DFT results

MgZr₆Bi in Amm2 by r²SCAN → mean Bader effective charge QB of Mg 1.38 e, mean Bader effective charge QB of Zr 0.04 e, mean Bader effective charge QB of Bi -1.60 e
BaSc2F8 in C2/m, (13-1) surface by r²SCAN → surface formation energy 0.52 J/m²
Fr2In(IO3)6 in R-3 by r²SCAN → μ0M 0.024 T, spin polarization of the density of states at the Fermi level -73 %
CdGa₄P₄S in R3m, temp. 600 K by r²SCAN → phononic part of the thermal conductivity for heat flow along the crystallographic a axis 12 W/mK, κL along b 12 W/mK, phonon thermal conductivity parallel to c 4.6 W/mK